Computed values

r2SCAN+D3(BJ) predicts that a 2D form of NiTe has a density of states within about 0.2 eV of the Fermi level of 0.837 states/eV per atom.
r²SCAN gives Ga2LaPt (Cmcm) a density of states within about 0.2 eV of the Fermi level of 0.585 states/eV per atom.
PBEsol gives TiNbAlN (P-6m2) a density of states within about 0.2 eV of the Fermi level of 0.459 states/eV per atom, a shear modulus (Hill average) of 118.5 GPa, a Young's modulus (Hill average) of 291.9 GPa, an elastic constant C11 of 319.7 GPa, an elastic constant C12 of 106.6 GPa and an elastic constant C13 of 113.5 GPa.
LDA predicts that rock salt CZr has a density of states within about 0.2 eV of the Fermi level of 0.151 states/eV per atom, a mean Fermi velocity of 5.625 10⁵ m/s, a Drude plasma energy (mean over directions) of 3.220 eV and a resistivity times mean free path, ρλ (mean over directions) of 30.49 10⁻¹⁶ Ω m².
r²SCAN gives PSc3Te2 (I4/mmm) a density of states within about 0.2 eV of the Fermi level of 0.442 states/eV per atom, a shear modulus (Hill average) of 39.12 GPa, a Young's modulus (Hill average) of 96.60 GPa, an elastic constant C11 of 135.3 GPa, an elastic constant C12 of 55.74 GPa and an elastic constant C13 of 35.82 GPa.
LDA predicts that CuTlTe2 (I-42d) has a density of states within about 0.2 eV of the Fermi level of 0.134 states/eV per atom, a shear modulus (Hill average) of 16.78 GPa, a Young's modulus (Hill average) of 45.18 GPa, an elastic constant C11 of 62.32 GPa, an elastic constant C12 of 42.93 GPa and an elastic constant C13 of 42.03 GPa.
r²SCAN gives MnNi2W (I4/mmm) a density of states within about 0.2 eV of the Fermi level of 0.558 states/eV per atom, a mean Fermi velocity of 3.740 10⁵ m/s, a spin polarisation near the Fermi level of -27.58 % and a largest spin moment on one atom of 2.628 μB.
PBEsol gives BaWAs3 (C2/m) a density of states within about 0.2 eV of the Fermi level of 0.424 states/eV per atom, a shear modulus (Hill average) of 20.06 GPa, a Young's modulus (Hill average) of 52.30 GPa, a Poisson's ratio (Hill average) of 0.304, a longitudinal speed of sound in a polycrystal of 3.308 km/s and a transverse speed of sound in a polycrystal of 1.756 km/s.
HSE06 predicts that a (110) slab of Fe2Mn4Ni3Pt (P4mm) (4.0 Å thick) has a density of states within about 0.2 eV of the Fermi level of 0.282 states/eV per atom, a spin polarisation near the Fermi level of 10.71 % and a largest spin moment on one atom of 4.253 μB.
HSEsol gives Pt2Ti (Immm) a density of states within about 0.2 eV of the Fermi level of 0.358 states/eV per atom and a mean Fermi velocity of 6.202 10⁵ m/s.
TM gives PtSTe (P2_1/m) a density of states within about 0.2 eV of the Fermi level of 0.305 states/eV per atom.
HSE06 gives Se4Te2TiW2 (P3m1) (lattice fixed to that of W2CrSe4Te2) a density of states within about 0.2 eV of the Fermi level of 0.267 states/eV per atom.